Computed values

crystal; space group; method; result
yttrium palladium silicide (Y2Pd3Si2); C2/m, No. 12; r2SCAN meta-GGA; "unscreened plasma energy of free electrons 3.56 eV; least unscreened plasma energy over polarisations 2.20 eV; lowest plasmon 16.18 eV; sunlight absorbed by an opaque piece 46 %; daylight through a 10 nm film 30 %; width of hyperbolic range 0.00 eV"
magnesium mercury sulfide (Mg3HgS4); Pmn21, No. 31; r2SCAN meta-GGA; "gap slope with pressure 61.5 meV/GPa; calculated gap slope with log volume -3.64 eV; calculated least direct gap slope with log volume -3.64 eV; hydrostatic bulk modulus 59.3 GPa"
francium thallium gallium chloride (Fr2TlGaCl6); Fm-3m, No. 225; r2SCAN+SOC; calculated smallest direct gap 3.455 eV
Ca2CdZn2S5; I-4m2; HSE06 hybrid DFT; calculated least direct gap 3.09 eV